Computed values

formula & symmetry & system & method & result \\
\hline
TiNbCu2 & Pmmm & at the lattice parameters of TiMoCu2 & vdW-DF2 & calculated band gap 0.00 eV \\
SrMgZn4P4 & P-3m1 & - & HSE & calculated least direct gap 1.89 eV \\
Na2HfF6 & P-31m & - & GGA-PBEsol & formation energy -3.37 eV/atom \\
SrAg2I4 & I422 & - & r2SCAN+rVV10 & formation energy -0.94 eV/atom \\
4H-SiC co-doped with Mg (10^19.5 cm⁻³) and N (10^19.5 cm⁻³) and grown at 2175 °C with an anion share of 1 & - & - & VASP (PBEsol) & acceptor level 0.374 eV; log10 of the solubility per cm³ 18.33; supersaturation 0.882 eV \\
CsAu(CN)2 & R-3m & - & HSE & calculated least direct gap 5.06 eV \\
BaReF6 & R-3m & - & r²SCAN & calculated least direct gap 4.44 eV \\
Ag2SnTe2 & P-3m1 & - & HSE & calculated band gap 0.77 eV \\
TiAu2Al & Fm-3m & on the lattice of ScAu2Al & WC & calculated band gap 0.00 eV \\
KCrO2 & R3m & - & GGA-PBE & largest atomic moment 2.39 μB; magnetisation 0.00 T; lead of parallel spins over the best other order -30 meV per magnetic atom \\
Mg3ZnO4 & Pm-3m & - & GGA-PBE & volume 9.9 Å³/atom \\
ScGaN2 & P3m1 & (0001) plane strained biaxially by +2% & r²SCAN & volume 13.2 Å³/atom \\